Calculated properties

[N12] LiCaBN2 (I-4m2) (remark: without LO-TO splitting): highest-frequency Γ mode without LO–TO splitting = 1731 1/cm
[r2SCAN+rVV10] ScBa3Te5 (P6_3/mcm): CIELAB lightness L* = 59, redness (a*) = -2, b* value = -4, chroma in the CIE L*a*b* colour space = 4
[r2SCAN+rVV10 with HSE06 band edges] Pnma SrZnO2(101) on P-4m2 CdZnTe2(100) [zincblende (110)]: hole barrier from SrZnO2 into CdZnTe2 = -1.42 eV, electron barrier from CdZnTe2 into SrZnO2 = 0.911 eV
[r²SCAN] Sr3Li4Ge2N6 (C2/m): conduction-band effective mass at 17° from the a axis = 0.32 mₑ, effective electron mass in the b direction = 0.39 mₑ, me* at 17° from the ab-plane normal = 0.44 mₑ
[r²SCAN] Sn3In (P2_1/m): reflectance (λ = 450 nm) = 82 %, reflectance (λ = 550 nm) = 82 %, reflectance (λ = 633 nm) = 82 %, reflectance (λ = 650 nm) = 82 %
[perturbation theory (r2SCAN)] CuTeSeBr (P2_1/c), temperature: 600, bands: hse06, carriers: holes, doping: 19: ε∞ (AMSET input) = 8.3
[r2SCAN with HSE06 band edges] ordered Ba0.25Sr0.75O (Cmmm), K substitutional on Ba (KBa) (remark: further charges may be stable): number of singly occupied orbitals in the 0 charge state = 1, number of singly occupied orbitals in the -1 charge state = 0.00
[r²SCAN] Eu4LiB3N6 (Im-3m), Eu–Li antisite pair, charge: 0: energy cost of swapping two nearby atoms = 1.25 eV
[r²SCAN] SrNi5Sn2 (Immm): average QTAIM charge of Sr = 1.33 e, average QTAIM charge of Ni = -0.31 e, average QTAIM charge of Sn = 0.11 e
[r²SCAN] GaAu6Cu5 (P2/m): density of states at the Fermi level = 0.28 per eV per atom
[r2SCAN+U and HSE06] Fe2MoO4 (C2/m): frequency of the strongest IR mode = 564 1/cm, infrared intensity IIR of the strongest IR-active phonon = 1116 km/mol, total infrared absorption intensity = 4999 km/mol, highest polar LO phonon frequency = 676 1/cm
[r2SCAN+U] spinel Ga2CoO4: magnetic moment = 0.0 μB/atom
[PBEsol] SnGe2STe2 (P3m1), at 1 GPa: frequency of the lowest Γ-point optical mode (negative values denote imaginary frequencies) = 63.83 1/cm, average lattice thermal conductivity at 300 K = 1.708 W/m·K, κL perpendicular to c at 300 K = 1.812 W/m·K, lattice thermal conductivity κL along c at 300 K = 1.499 W/m·K, average κL at 300 K (isotopically pure) = 1.722 W/m·K
[rev-vdW-DF2] PdNb2 (Fmmm): E_f = -0.2 eV per atom
[r²SCAN] Pb2Cu2Ce (I4/mmm): spin polarization near the Fermi level = 53.29 %, maximum site-projected spin moment = 1.061 μB
[r²SCAN] Zn2AgNb (P4/mmm): resistivity–mean free path product along the worst axis = 18.9 ×10⁻¹⁶ Ω m²